Simulation summary

Within r²SCAN+rVV10, C16H12Cl2O2 (P-1) is found to have an E(VB) − E(VB−1) of 0.00 eV. orthorhombic CsMoO2F3 (#74) was studied in DFT (r2SCAN), where its E(VB) − E(VB−1) equals 0.14 eV.